{"formula": "YSc3O6", "sg": "P21/m, monoclinic", "case": "(10-1)-oriented surface, 2 O termination above Y, from the bulk band edges", "xc": "DFT-HSE06", "surface electron affinity (EA) [eV]": 1.64}
{"formula": "MgCd2Hg2Te5", "sg": "Imm2, orthorhombic", "case": "(010)-oriented surface, 9.2 Å film", "xc": "HISS", "surface electron affinity (EA) [eV]": 3.80}
{"formula": "K2MnS2", "sg": "Ibam", "case": "(130) surface, ending in K over half a plane of S and KS, from the bulk band edges", "xc": "r2SCAN+rVV10", "surface electron affinity (EA) [eV]": 0.03}
{"formula": "KNaTeO3·3H2O", "sg": "P31c, trigonal", "case": "(10-10)-oriented surface, half a plane of Te2O2 termination above H, from the bulk band edges", "xc": "DFT-r2SCAN", "surface electron affinity (EA) [eV]": 1.51}
{"formula": "Mo2SSe2Te", "sg": "Cm, monoclinic", "case": "free-standing 2D crystal, 1 layer", "xc": "rVV10", "remark": "doubtful", "surface electron affinity (EA) [eV]": 4.20}
{"formula": "As2O3", "sg": "P21", "case": "(001) surface, ending in As over O, AsO and O, from the bulk band edges", "xc": "r2SCAN+rVV10", "surface electron affinity (EA) [eV]": 2.58}
{"formula": "SrCrP2O7", "sg": "P21/c, monoclinic", "case": "(001)-oriented surface, O termination above Sr, from the bulk band edges", "xc": "DFT-HSE06", "surface electron affinity (EA) [eV]": 0.89}
{"formula": "BaSrSi", "sg": "Pnma, orthorhombic", "case": "(100)-oriented surface, Ba termination above Sr, from the bulk band edges", "xc": "DFT-r2SCAN", "remark": "The ionisation energy lies outside the usual range, so it may be wrong", "surface electron affinity (EA) [eV]": 1.60}
{"formula": "half-Heusler LiCdAs", "case": "(110)-oriented surface, LiCdAs termination above LiCdAs, from the bulk band edges", "xc": "DFT-r2SCAN", "surface electron affinity (EA) [eV]": 3.88}
{"formula": "Zn2P2S6", "sg": "C2/m", "case": "(010) surface, ending in ZnS2 over P2S2, from the bulk band edges", "xc": "r2SCAN+rVV10", "surface electron affinity (EA) [eV]": 3.54}
{"formula": "Hf2TiS5Se", "sg": "Cm", "case": "sheet, 1 layer", "xc": "DFT (LDA)", "surface electron affinity (EA) [eV]": 5.72}
{"formula": "Cd2SnSiAs4", "sg": "I-4, tetragonal", "case": "(101)-oriented surface, As termination above Cd, from the bulk band edges", "xc": "r2SCAN+rVV10", "surface electron affinity (EA) [eV]": 4.54}
{"formula": "KZnP", "sg": "P63/mmc, hexagonal", "case": "(11-20)-oriented surface, 4.0 Å film", "xc": "DFT-r2SCAN", "surface electron affinity (EA) [eV]": 1.43}
{"formula": "LiBa3Ru2O9", "sg": "Cmcm, orthorhombic", "case": "(001)-oriented surface, Li termination above BaO3, from the bulk band edges", "xc": "DFT-r2SCAN", "surface electron affinity (EA) [eV]": 3.79}
{"formula": "Th2N2S", "sg": "P-3m1, trigonal", "case": "(11-20)-oriented surface, 4.0 Å film", "xc": "DFT-r2SCAN", "surface electron affinity (EA) [eV]": 2.15}
{"formula": "calcite-type indium borate", "case": "(01-12)-oriented surface, half a plane of BO termination above O, from the bulk band edges", "xc": "DFT-HSE06", "surface electron affinity (EA) [eV]": 4.49}
{"formula": "Cd2GeSiP4", "sg": "I-4, tetragonal", "case": "(110)-oriented surface, P termination above CdSi, from the bulk band edges", "xc": "DFT-HSE06", "surface electron affinity (EA) [eV]": 3.66}
{"formula": "La2ZnPtO6", "sg": "R-3, rhombohedral", "case": "(11-20)-oriented surface, 11.4 Å film", "xc": "HISS+SOC", "surface electron affinity (EA) [eV]": 4.00}
{"formula": "rhombohedral bismuth telluride", "sg": "R-3m, rhombohedral", "case": "(0001)-oriented surface, Te termination above Bi, from the bulk band edges", "xc": "DFT-HSE06", "surface electron affinity (EA) [eV]": 4.43, "observed": "Bi2Te3 (R-3m): surface electron affinity 5.2 eV"}
{"formula": "Zn2GeSiN4", "sg": "P21, monoclinic", "case": "(001)-oriented surface, N termination above ZnGe, from the bulk band edges", "xc": "DFT-HSE06", "surface electron affinity (EA) [eV]": 2.84}
{"formula": "InGaBi2", "sg": "I-42d, tetragonal", "case": "(110)-oriented surface, 6.9 Å film", "xc": "BEEF-vdW", "surface electron affinity (EA) [eV]": 4.39}
{"formula": "Ba2CaC6O6N6", "sg": "R-3, rhombohedral", "case": "(01-15)-oriented surface, O termination above O and N, from the bulk band edges", "xc": "DFT-HSE06", "surface electron affinity (EA) [eV]": 1.13}
{"formula": "Pb2SeTe", "case": "free-standing 2D crystal", "xc": "DFT-PBEsol", "remark": "doubtful", "electron affinity (EA) [eV]": 3.51}
{"formula": "Mg5Te4Se", "sg": "P3m1, trigonal", "case": "(10-10)-oriented surface, Mg5Te5 termination above Mg5Te3Se2, from the bulk band edges", "xc": "DFT-HSE06", "surface electron affinity (EA) [eV]": 3.71}
{"formula": "CaNbO4", "sg": "P-1, triclinic", "case": "(110)-oriented surface, O termination above O and CaNb, from the bulk band edges", "xc": "DFT-r2SCAN", "surface electron affinity (EA) [eV]": 2.90}
{"formula": "BaLaBi2S6", "sg": "P21/c, monoclinic", "case": "(011)-oriented surface, S termination above S, from the bulk band edges", "xc": "r2SCAN+rVV10", "surface electron affinity (EA) [eV]": 4.04}
{"formula": "Pb5Se2Te3", "sg": "R-3m", "case": "(11-20) surface, 8.9 Å film", "xc": "DFT (LDA)", "surface electron affinity (EA) [eV]": 4.08}
{"formula": "PdP2O6", "sg": "Pmna, orthorhombic", "case": "(001)-oriented surface, half a plane of O termination above 2 O and PdP2, from the bulk band edges", "xc": "DFT-HSE06", "surface electron affinity (EA) [eV]": 5.41}
{"formula": "C16H12MnN2O4", "sg": "P-1, triclinic", "case": "(010)-oriented surface, half a plane of H termination above half a plane of H and C, from the bulk band edges", "xc": "DFT-HSE06", "surface electron affinity (EA) [eV]": 2.47}
{"formula": "Mg2Zn3SSe4", "sg": "Cm, monoclinic", "case": "(010)-oriented surface, 8.1 Å film", "xc": "DFT-PBEsol", "surface electron affinity (EA) [eV]": 3.67}
{"formula": "rubidium tin trichloride (RbSnCl3)", "sg": "P21/m, monoclinic", "case": "(100)-oriented surface, 16.5 Å film", "xc": "HSEsol", "surface electron affinity (EA) [eV]": 2.38}
{"formula": "CuB2C8N8", "case": "sheet", "xc": "DFT-HSE06", "electron affinity (EA) [eV]": 6.08}